Computed values

compound & symmetry & functional & result \\
\hline
monoclinic GeZrO$_4$ & P2$_1$/c & DFT-PBE & volume of the conventional unit cell 136.2 Å³; number of formula units Z 2 \\
M-SbOF & - & HSE06+D3 & volume of the conventional unit cell (Z = 16) 772.3 Å³ \\
monoclinic Ag$_5$Au$_2$ & C2/m & DFT (r2SCAN) & volume of the conventional unit cell 243.3 Å³; number of atoms in the cell 14 \\
hexagonal YSeF & P$\bar{6}$m2 & rVV10 & volume of the conventional unit cell (3 atoms) 56.13 Å³ \\
cubic V$_6$MoFe & Pm$\bar{3}$ & DFT (r2SCAN) & volume of the conventional unit cell 105.5 Å³; number of formula units Z 1 \\
triclinic Cu$_5$Te$_2$F & P$\bar{1}$ & r2SCAN+rVV10 & volume of the conventional unit cell 1394 Å³; number of atoms in the cell 80; volume per atom 17.43 Å³ \\
orthorhombic TaNb$_2$WS$_8$ & Imm2 & r2SCAN+D3(BJ) & volume of the conventional unit cell 458.9 Å³; number of atoms in the cell 24 \\
CaTl2Pb & P4/mmm & DFT (r2SCAN) & volume of the conventional unit cell 114.6 Å³; number of atoms in the cell 4 \\